Computed values

When Sr2NbVO6 in I4/m is calculated with r2SCAN+U, the volume of the unit cell is 248.6 Å³, the number of atoms in the cell is 20 and the volume per atom is 12.43 Å³.
We ran MACE-MPA-0 (machine-learned potential) on Na₄ReN₂S in P4/mmm, No. 123 and found that its cell volume is 142.0 Å³, its number of formula units Z is 1 and its volume per atom is 17.75 Å³.
When YThFe₄B₄ in P4/mmm, No. 123 is calculated with r²SCAN, the unit cell volume (10 atoms) is 124.9 Å³.
We ran GGA-PBE on MgMnRh4O8 in F-43m and found that its volume of the conventional unit cell is 646.3 Å³ and its number of formula units Z is 4.
We ran r2SCAN+rVV10 on Y3Ru2Cu in P4/mmm and found that its unit-cell volume (Z = 1) is 118.6 Å³.
We ran GGA-PBEsol on Ag₄TiSiTe₆ in Cm, No. 8 and found that its cell volume V (Z = 2) is 712.4 Å³.
We ran r²SCAN on Ta₅WSi₈ in Amm2, No. 38 and found that its conventional cell volume (28 atoms) is 416.9 Å³ and its volume per atom is 14.89 Å³.
We ran PBE+U on Li₃Ni₃VO₈ in R3̄m, No. 166 and found that its unit cell volume (hexagonal axes) is 432.4 Å³ and its number of formula units Z is 3.
We ran r2SCAN+rVV10 on Ga4SnSb2Te in I-4 and found that its cell volume V is 464.6 Å³ and its number of atoms in the cell is 16.
We ran r2SCAN+U on CaY₂VO₆ in P1, No. 1 and found that its cell volume V (Z = 1) is 129.9 Å³.
When Ta2NbMo5 in I4/mmm is calculated with optB88-vdW, the conventional cell volume is 265.5 Å³, the number of formula units Z is 2 and the volume per atom is 16.59 Å³.
We ran GGA-PBE on NiBSi₉C₉ in P3m1, No. 156 and found that its unit-cell volume is 214.4 Å³ and its number of atoms in the cell is 20.
We ran GGA-PBE on Hf₂ZrC₂N in P3̄m1, No. 164 and found that its conventional cell volume is 74.77 Å³ and its number of atoms in the cell is 6.
When InGa4As2P3 in P1 is calculated with GGA-PBEsol, the volume of the conventional unit cell is 220.6 Å³, the number of formula units Z is 1 and the volume per atom is 22.06 Å³.
We ran GGA-PBE on FeNi in R3̄m, No. 166 and found that its unit cell volume (hexagonal axes, Z = 3) is 67.90 Å³.
We ran r²SCAN on GdYb₄O₅ in I4/m, No. 87 and found that its volume of the unit cell is 274.2 Å³ and its number of atoms in the cell is 20.
We ran GGA-PBEsol on pyrite-type PdSe₂ and found that its volume of the unit cell (Z = 4) is 232.7 Å³.
When ZrGe4SiN8 in R3m is calculated with PET-OMat-S (machine-learned potential), the unit cell volume (hexagonal axes) is 447.4 Å³ and the number of formula units Z is 3.
When AuGaCl₄ in Cmmm, No. 65 is calculated with LDA, the volume of the conventional unit cell (12 atoms) is 262.8 Å³ and the volume per atom is 21.90 Å³.
We ran GGA-PBEsol on In₂SbTe in P4/mmm, No. 123 and found that its volume of the unit cell (4 atoms) is 113.0 Å³.
We ran r2SCAN+rVV10 on KIO₃ in Pc, No. 7 and found that its cell volume V (20 atoms) is 343.0 Å³.
We ran r2SCAN+rVV10 on NaSbTe2 in R-3m and found that its conventional cell volume (hexagonal axes, Z = 3) is 372.2 Å³.
When MgBr₂ in P3̄m1, No. 164 is calculated with r2SCAN+rVV10, the volume of the conventional unit cell (3 atoms) is 79.47 Å³.
We ran r²SCAN on CaCu4Sn2 in I4/mcm and found that its volume of the unit cell is 498.4 Å³ and its number of atoms in the cell is 28.
When BaSrZn₆In in P3m1, No. 156 is calculated with r2SCAN+SOC, the volume of the unit cell is 198.6 Å³ and the number of formula units Z is 1.
When Ga₇N₃As₃Sb in Imm2, No. 44 is calculated with PET-OMAD-S (machine-learned potential), the unit cell volume is 497.6 Å³, the number of formula units Z is 2 and the volume per atom is 17.77 Å³.
When Pd₆Cu₇ in P6₃/mmc, No. 194 is calculated with r²SCAN, the unit-cell volume (26 atoms) is 340.1 Å³.
When NaF₃ in R3̄m, No. 166 is calculated with r²SCAN, the conventional cell volume (hexagonal axes) is 182.4 Å³ and the number of formula units Z is 3.
We ran r2SCAN+U on CaFeTc2O6 in P42/nmc and found that its cell volume (Z = 4) is 443.6 Å³.
When Ir₃Ge in Fm3̄m, No. 225 is calculated with SevenNet-l3i5 (machine-learned potential), the volume of the unit cell is 237.2 Å³, the number of atoms in the cell is 16 and the volume per atom is 14.83 Å³.
We ran r²SCAN on Mn₃Co₂₀B₆ in Fm3̄m, No. 225 and found that its cell volume (116 atoms) is 1136 Å³.
When TiSnWSe₆ in Cm, No. 8 is calculated with PBE+D3(BJ), the conventional cell volume is 394.4 Å³, the number of atoms in the cell is 18 and the volume per atom is 21.91 Å³.